Simulation summary

Compound & Symmetry & System & Functional & Atomic volume [Å3/atom] \\
\hline
SrMg$_{2}$P$_{2}$ & P$\bar{3}$m1 & - & r²SCAN & 23.2 \\
CoNi$_{2}$Be$_{3}$ & Cmmm & - & r²SCAN & 8.6 \\
Mg$_{3}$LaSc$_{2}$ & P4/mmm & - & HSE12+SOC & 26.0 \\
ordered CaHf$_{0.5}$Ti$_{0.5}$Sb$_{2}$ & P2$_{1}$/m & 2/2 superlattice & r²SCAN & 27.3 \\
ordered Rb$_{1.5}$K$_{0.5}$N$_{2}$F & Cm & - & PET-MAD-S 1.6 (machine-learned potential) & 20.7 \\
HfTi2ZrN4 & P3m1 & - & r²SCAN & 10.7 \\
Cs(OF2)(PF6) & P-1 & - & r2SCAN+rVV10 & 15.0 \\
BaAl$_{2}$Zr$_{2}$O$_{8}$ & P$\bar{3}$ & - & PBEsol & 17.6 \\